Calculated properties

With r²SCAN+U, we obtain for CoF6Ti in R-3 an abs(CQ) for Ti of 1.56 MHz, a highest zero-field quadrupole resonance frequency of the Ti nuclei of 0.335 MHz, an electric field gradient Vzz at F of 8.73 ×10²¹ V/m² and an electric field gradient asymmetry η at the fluorine nucleus of 0.12.

Calculations on Cr2GdNaO8 in I-4m2 with r2SCAN yield an abs(CQ) for Gd of 83.5 MHz and a highest zero-field quadrupole resonance frequency of the Gd nuclei of 41.8 MHz.

Calculations on In2CrSbO8 in Cmmm with r²SCAN+U yield an abs(CQ) for Cr of 5.35 MHz, a highest zero-field quadrupole resonance frequency of the Cr nuclei of 2.68 MHz, an electric field gradient Vzz at Sb of 12.6 ×10²¹ V/m², an electric field gradient asymmetry η at the antimony nucleus of 0.82, an abs(CQ) for Sb of 166 MHz and a highest zero-field quadrupole resonance frequency of the Sb nuclei of 45.2 MHz.

With r2SCAN, we obtain for Sc2Mn5B4 in Fmmm an abs(CQ) for B of 1.12 MHz and a highest zero-field quadrupole resonance frequency of the B nuclei of 0.629 MHz.